First-principles data

TaON (C2/m, #12), N interstitial, in the growth that favours it most
functional: r2SCAN with HSE06 band edges
remark: further charges may be stable
formation energy E_f of the defect with charge +3 for a Fermi level at the top of the valence band: -1.83 eV
formation energy E_f of the defect with charge +2 for a Fermi level at the top of the valence band: 0.22 eV
formation energy E_f of the defect with charge +1 for a Fermi level at the top of the valence band: 1.26 eV
formation energy E_f of the defect with charge 0 for a Fermi level at the top of the valence band: 3.23 eV
formation energy E_f of the defect with charge -1 for a Fermi level at the top of the valence band: 4.85 eV

Pn-3m Ag2O(100) on P63mc ZnO(10-10)
functional: r2SCAN+rVV10
work of separation W_sep: 1.45 J/m2
shortest interfacial contact distance: 1.93 angstrom
interface dipole potential step ΔV: -0.384 eV

Zn2BeSe3 (Cmc21)
functional: r2SCAN+rVV10
atomic volume: 20.5 Å^3/atom

Heusler Ni2MnIn
functional: r²SCAN
magnetization M: 1.21 μ_B/atom
experiment: saturation moment per atom = 1.11 μB (L21, spontaneous magnetisation at 4.2 or 5 K)